{"formula": "Li2MgCdSb2", "sg": "P-4m2", "xc": "r2SCAN", "unit cell volume [Å³]": 147.5, "number of formula units Z": 1}
{"formula": "Cd3MgTe2S2", "sg": "Fmm2, orthorhombic", "xc": "PET-MAD-S 1.6 (machine-learned potential)", "unit cell volume [Å³]": 941.0, "number of atoms in the cell": 32}